compound  space group  system  theory  remark  result  experimental value
La$_6$Si$_2$SbTe$_3$  C2/m, #12  -  r²SCAN+rVV10  -  interband ε2 (3 eV) 9.4; interband ε2 (5 eV) 9.2  -
grossite (calcium dialuminate)  -  calcium interstitial, at the allowed chemical potentials that minimize its formation energy  r²SCAN with HSE06 band edges  further charges may be stable  formation energy with Fermi level in mid gap -0.89 eV  -
UCuAs$_2$  P4/nmm, #129  -  r2SCAN  -  cohesive energy 4.45 eV/atom; density 9.87 g/cm³; formation energy with spin-orbit coupling -0.685 eV/atom  density = 10.04 g/cm³ (tetragonal)
HgSb$_2$S$_2$Cl$_2$  C2/m, #12  -  PET-OMat-S (machine-learned potential)  doubtful: it relaxed to a cell whose proportions differ from the given one's by over 8%  lowest optical phonon at the zone centre (negative if imaginary) 16.33 cm⁻¹  -
Cs$_2$KCu$_3$P$_2$  R$\bar{3}$m, #166  -  r²SCAN+rVV10  -  energy above hull 69 meV/atom; cohesive energy 3.08 eV/atom; density 4.28 g/cm³  -
MgHfN$_2$  R$\bar{3}$m, #166  -  r2SCAN  -  elastic constant (C11) 471 GPa; elastic constant (C12) 99.2 GPa; elastic constant (C13) 65.5 GPa; elastic constant (C33) 384 GPa; elastic constant (C44) 107 GPa; elastic constant (C14) -35.1 GPa  -
K2NaVF6  R-3m  -  r²SCAN+U  -  calculated least direct gap 1.86 eV  -
Si(100)/Hf$_3$Si$_2$ interface, with interfacial Zr  -  -  r2SCAN  -  interface energy 0.70 J/m²  -